DFT results

amorphous Bi21Si10Te69 oxide; r²SCAN+rVV10 (remark: a learned potential made the glass); amorphous limit of thermal conductivity (Cahill–Pohl) at room temperature: 0.53 W/mK; Cahill-Pohl lower limit to the thermal conductivity at high T: 0.55 W/mK; longitudinal acoustic (LA) sound velocity v_LA: 3.02 km s⁻¹; S-wave velocity: 1.65 km s⁻¹
a-In₀.₄₁Sn₀.₄Ga₀.₁₉O₁.₇; r²SCAN+rVV10 (remark: a learned potential made the glass); amorphous limit of thermal conductivity (Cahill–Pohl) at room temperature: 0.93 W/mK; Cahill-Pohl lower limit to the thermal conductivity at high T: 1.0 W/mK; longitudinal acoustic (LA) sound velocity v_LA: 5.08 km s⁻¹; S-wave velocity: 2.59 km s⁻¹
a-Sb–Te (60 at.% Sb and 40 at.% Te); r²SCAN+rVV10 (remark: a learned potential made the glass; its conductivities tend to be high); amorphous limit of thermal conductivity (Cahill–Pohl) at room temperature: 0.25 W/mK; Cahill-Pohl lower limit to the thermal conductivity at high T: 0.25 W/mK; longitudinal acoustic (LA) sound velocity v_LA: 2.29 km s⁻¹; S-wave velocity: 1.24 km s⁻¹
amorphous Sb50Ga12Te38; r²SCAN+rVV10 (remark: a learned potential made the glass; its conductivities tend to be high); amorphous limit of thermal conductivity (Cahill–Pohl) at room temperature: 0.28 W/mK; Cahill-Pohl lower limit to the thermal conductivity at high T: 0.28 W/mK; longitudinal acoustic (LA) sound velocity v_LA: 2.48 km s⁻¹; S-wave velocity: 1.38 km s⁻¹